Computed values

- SrPt2In [Pmma]: DFT (r2SCAN) energy above hull (E_hull) 95 meV per atom, energy of cohesion 4.66 eV atom⁻¹, density of states at the Fermi level 0.46 per eV per atom, γ_bare 4.36 mJ/(mol K²), ρ_calc 10.82 g/cm³, formation energy with SOC -0.736 eV atom⁻¹
- Y3Fe2 [P4/mbm, tetragonal]: DFT (r2SCAN) energy above hull (E_hull) 162 meV per atom, energy of cohesion 4.18 eV atom⁻¹, density of states at the Fermi level 1.04 per eV per atom, γ_bare 12.30 mJ/(mol K²), ρ_calc 5.24 g/cm³
- Mo6AlGe [Pm-3, cubic]: DFT (r2SCAN) energy above hull (E_hull) 0.0 meV per atom, energy of cohesion 5.38 eV atom⁻¹, density of states at the Fermi level 0.50 per eV per atom, γ_bare 9.36 mJ/(mol K²), ρ_calc 9.30 g/cm³
- NaSrSn2 [Cmcm, orthorhombic]: DFT (r2SCAN) energy above hull (E_hull) 17 meV per atom, energy of cohesion 2.87 eV atom⁻¹, density of states at the Fermi level 0.28 per eV per atom, γ_bare 2.68 mJ/(mol K²), ρ_calc 4.46 g/cm³, formation energy with SOC -0.523 eV atom⁻¹
- Zr2Ni2Si [C2/c, monoclinic]: DFT (r2SCAN) energy above hull (E_hull) 67 meV per atom, energy of cohesion 5.75 eV atom⁻¹, density of states at the Fermi level 0.84 per eV per atom, γ_bare 9.90 mJ/(mol K²), ρ_calc 7.08 g/cm³
- Zr2Pt2Al [P4/mbm, tetragonal]: DFT (r2SCAN) energy above hull (E_hull) 125 meV per atom, energy of cohesion 6.31 eV atom⁻¹, density of states at the Fermi level 0.54 per eV per atom, γ_bare 6.30 mJ/(mol K²), ρ_calc 10.61 g/cm³, formation energy with SOC -1.034 eV atom⁻¹
- Mg4Ir2SnGe [P-6m2]: DFT (r2SCAN) energy above hull (E_hull) 32 meV per atom, energy of cohesion 3.99 eV atom⁻¹, density of states at the Fermi level 0.33 per eV per atom, γ_bare 6.16 mJ/(mol K²), ρ_calc 7.64 g/cm³, formation energy with SOC -0.446 eV atom⁻¹
- Hf2ZrCu6 [P6/mmm, hexagonal]: DFT (r2SCAN) energy above hull (E_hull) 39 meV per atom, energy of cohesion 4.79 eV atom⁻¹, density of states at the Fermi level 0.40 per eV per atom, γ_bare 8.46 mJ/(mol K²), ρ_calc 10.28 g/cm³, formation energy with SOC -0.144 eV atom⁻¹
- Sr3Pd4Ge4 [Immm, orthorhombic]: DFT (r2SCAN) energy above hull (E_hull) 0.0 meV per atom, energy of cohesion 4.16 eV atom⁻¹, density of states at the Fermi level 0.44 per eV per atom, γ_bare 11.3 mJ/(mol K²), ρ_calc 6.71 g/cm³
- NdPdGe2 [Cmcm, orthorhombic]: DFT (r2SCAN) energy above hull (E_hull) 6 meV per atom, density of states at the Fermi level 0.33 per eV per atom, γ_bare 3.12 mJ/(mol K²), ρ_calc 8.04 g/cm³
- Tb3ReB7 [Cmcm, orthorhombic]: DFT (r2SCAN) (remark: 4f levels left out) energy above hull (E_hull) 0.0 meV per atom, density of states at the Fermi level 0.32 per eV per atom, γ_bare 8.2 mJ/(mol K²), ρ_calc 9.30 g/cm³, formation energy with SOC -0.657 eV atom⁻¹
- Y3Mg3Ir2Al [P-62m, hexagonal]: DFT (r2SCAN) energy above hull (E_hull) 102 meV per atom, energy of cohesion 4.44 eV atom⁻¹, density of states at the Fermi level 0.53 per eV per atom, γ_bare 11.25 mJ/(mol K²), ρ_calc 6.48 g/cm³, formation energy with SOC -0.506 eV atom⁻¹
- Pd6CuGa [P4/mmm, tetragonal]: DFT (r2SCAN) energy above hull (E_hull) 49 meV per atom, energy of cohesion 4.17 eV atom⁻¹, density of states at the Fermi level 0.95 per eV per atom, γ_bare 17.92 mJ/(mol K²), ρ_calc 11.13 g/cm³
- La6AgIn3 [P21/m]: DFT (r2SCAN) energy above hull (E_hull) 48 meV per atom, energy of cohesion 3.81 eV atom⁻¹, density of states at the Fermi level 0.87 per eV per atom, γ_bare 20.4 mJ/(mol K²), ρ_calc 6.84 g/cm³
- Mg5ZrPd6 [Immm, orthorhombic]: DFT (r2SCAN) energy above hull (E_hull) 2 meV per atom, energy of cohesion 3.95 eV atom⁻¹, density of states at the Fermi level 0.43 per eV per atom, γ_bare 12.1 mJ/(mol K²), ρ_calc 7.21 g/cm³
- Ca2MgSi2 [C2/m, monoclinic]: DFT (r2SCAN) energy above hull (E_hull) 63 meV per atom, energy of cohesion 3.52 eV atom⁻¹, density of states at the Fermi level 0.21 per eV per atom, γ_bare 2.50 mJ/(mol K²), ρ_calc 2.28 g/cm³
- MgMn2FeC [P4/mmm]: DFT (r2SCAN) energy above hull (E_hull) 53 meV per atom, energy of cohesion 4.08 eV atom⁻¹, density of states at the Fermi level 0.49 per eV per atom, γ_bare 5.75 mJ/(mol K²), ρ_calc 5.30 g/cm³
- Sc4Hf3Zr2 [P3m1, trigonal]: DFT (r2SCAN) energy above hull (E_hull) 55 meV per atom, energy of cohesion 5.13 eV atom⁻¹, density of states at the Fermi level 0.80 per eV per atom, γ_bare 17.01 mJ/(mol K²), ρ_calc 7.00 g/cm³, formation energy with SOC 0.039 eV atom⁻¹
- Y2TaNbSi2 [P-4m2]: DFT (r2SCAN) energy above hull (E_hull) 0.0 meV per atom, energy of cohesion 6.03 eV atom⁻¹, density of states at the Fermi level 0.32 per eV per atom, γ_bare 4.50 mJ/(mol K²), ρ_calc 6.76 g/cm³, formation energy with SOC -0.699 eV atom⁻¹
- Nb5Rh4Au [P4/mmm, tetragonal]: DFT (r2SCAN) energy above hull (E_hull) 7 meV per atom, energy of cohesion 6.13 eV atom⁻¹, density of states at the Fermi level 0.82 per eV per atom, γ_bare 19.3 mJ/(mol K²), ρ_calc 11.16 g/cm³, formation energy with SOC -0.401 eV atom⁻¹
- Nd2Mn3Cu9As7 [P-6]: DFT (r2SCAN) energy above hull (E_hull) 32 meV per atom, density of states at the Fermi level 0.08 per eV per atom, γ_bare 4.2 mJ/(mol K²), ρ_calc 7.65 g/cm³, net non-4f magnetic moment 4.85 μB per formula unit
- Sc2C [P-3m1]: DFT (r2SCAN) energy above hull (E_hull) 26 meV per atom, energy of cohesion 5.78 eV atom⁻¹, density of states at the Fermi level 0.45 per eV per atom, γ_bare 3.15 mJ/(mol K²), ρ_calc 3.13 g/cm³
- MgRu2Si [Fm-3m, cubic]: DFT (r2SCAN) energy above hull (E_hull) 70 meV per atom, energy of cohesion 5.10 eV atom⁻¹, density of states at the Fermi level 0.80 per eV per atom, γ_bare 7.60 mJ/(mol K²), ρ_calc 8.03 g/cm³
- Sr2RhIr3 [R-3m, rhombohedral]: DFT (r2SCAN) energy above hull (E_hull) 30 meV per atom, energy of cohesion 5.39 eV atom⁻¹, density of states at the Fermi level 0.73 per eV per atom, γ_bare 10.32 mJ/(mol K²), ρ_calc 12.45 g/cm³, formation energy with SOC -0.328 eV atom⁻¹
- ZrTiTe3 [P21/m, monoclinic]: r2SCAN+rVV10 energy above hull (E_hull) 17 meV per atom, energy of cohesion 4.65 eV atom⁻¹, density of states at the Fermi level 0.41 per eV per atom, γ_bare 4.80 mJ/(mol K²), ρ_calc 6.48 g/cm³, formation energy with SOC -0.966 eV atom⁻¹
- RuCuAl2 [P4/mmm]: DFT (r2SCAN) energy above hull (E_hull) 21 meV per atom, energy of cohesion 4.91 eV atom⁻¹, density of states at the Fermi level 0.30 per eV per atom, γ_bare 2.84 mJ/(mol K²), ρ_calc 6.92 g/cm³
- Sc5MgSn3 [P63/mcm, hexagonal]: DFT (r2SCAN) energy above hull (E_hull) 60 meV per atom, energy of cohesion 4.12 eV atom⁻¹, density of states at the Fermi level 0.60 per eV per atom, γ_bare 12.78 mJ/(mol K²), ρ_calc 4.96 g/cm³, formation energy with SOC -0.610 eV atom⁻¹
- La2NiRu3 [R-3m, rhombohedral]: DFT (r2SCAN) energy above hull (E_hull) 3 meV per atom, energy of cohesion 5.43 eV atom⁻¹, density of states at the Fermi level 0.49 per eV per atom, γ_bare 6.90 mJ/(mol K²), ρ_calc 9.73 g/cm³
- Y4Sn2Sb [I-42d, tetragonal]: DFT (r2SCAN) energy above hull (E_hull) 39 meV per atom, energy of cohesion 4.64 eV atom⁻¹, density of states at the Fermi level 0.60 per eV per atom, γ_bare 10.01 mJ/(mol K²), ρ_calc 5.96 g/cm³, formation energy with SOC -0.989 eV atom⁻¹
- Bi2PuO4Cl [P4/mmm, tetragonal]: DFT (r2SCAN) energy above hull (E_hull) 45 meV per atom, energy of cohesion 4.66 eV atom⁻¹, density of states at the Fermi level 0.21 per eV per atom, γ_bare 3.92 mJ/(mol K²), ρ_calc 9.20 g/cm³, formation energy with SOC -2.002 eV atom⁻¹
- SrY2Zn6 [P6/mmm, hexagonal]: DFT (r2SCAN) energy above hull (E_hull) 65 meV per atom, energy of cohesion 2.43 eV atom⁻¹, density of states at the Fermi level 0.81 per eV per atom, γ_bare 17.19 mJ/(mol K²), ρ_calc 5.72 g/cm³
- VNi3 [Pmmn]: DFT (r2SCAN) energy above hull (E_hull) 6 meV per atom, energy of cohesion 4.88 eV atom⁻¹, density of states at the Fermi level 0.79 per eV per atom, γ_bare 7.48 mJ/(mol K²), ρ_calc 8.68 g/cm³